Q: What does r2SCAN give for MgZrNi10 [Pmmm]?
A: The site-resolved magnetic moment (Zr) is -0.12 μB.

Task: estimate the r2SCAN+rVV10 result for K3NaU2Se6 [C2/m].
Answer: site-resolved magnetic moment (U) 2.05 μB

Task: estimate the r2SCAN+rVV10 result for Tl2Pu2TiS6 [C2/m].
Answer: site-resolved magnetic moment (Pu) 4.65 μB and site-resolved magnetic moment (Ti) 0.18 μB

Q: What does r2SCAN+rVV10 give for Ba2TeBr2F [Ibam]?
A: The site-resolved magnetic moment (Te) is 0.06 μB.

Task: estimate the r2SCAN+rVV10 result for CeOI [P4/nmm].
Answer: site-resolved magnetic moment (Ce) 0.94 μB

Task: estimate the r2SCAN+U result for NiTi3V2(PO4)6 [R3].
Answer: site-resolved magnetic moment (Ni) 1.73 μB

Task: estimate the r2SCAN result for Ti5TaSb2 [P-4m2].
Answer: site-resolved magnetic moment (Ta) -0.05 μB and site-resolved magnetic moment (Sb) -0.04 μB

Task: estimate the r2SCAN+U result for LiAgUBr6 [Pnn2].
Answer: site-resolved magnetic moment (U) 1.97 μB

Task: estimate the r2SCAN+U result for MgNiCoO4 [Imma].
Answer: site-resolved magnetic moment (Ni) 1.05 μB and site-resolved magnetic moment (Co) -0.05 μB

Q: What does r2SCAN give for KReF6 [R-3m]?
A: The site-resolved magnetic moment (Re) is 0.91 μB and the site-resolved magnetic moment (F) is 0.06 μB.

Task: estimate the r2SCAN result for Ni3RhPt4 [I4/mmm].
Answer: site-resolved magnetic moment (Rh) 0.69 μB and site-resolved magnetic moment (Pt) 0.37 μB

Q: What does r2SCAN+U give for CeGa3(BO3)4 [R32]?
A: The site-resolved magnetic moment (Ce) is 0.95 μB.

Q: What does r2SCAN give for YMg7 [Fm-3m]?
A: The site-resolved magnetic moment (Y) is 0.54 μB.

Q: What does r2SCAN give for NbRu2Cu [P4/mmm]?
A: The site-resolved magnetic moment (Nb) is -0.11 μB, the site-resolved magnetic moment (Ru) is 0.41 μB and the site-resolved magnetic moment (Cu) is 0.07 μB.

Q: What does r2SCAN give for LaCo4B [P6/mmm]?
A: The site-resolved magnetic moment (B) is -0.08 μB.

Task: estimate the r2SCAN result for Fe2Pd6Au [C2/m].
Answer: site-resolved magnetic moment (Fe) 3.53 μB and site-resolved magnetic moment (Au) 0.06 μB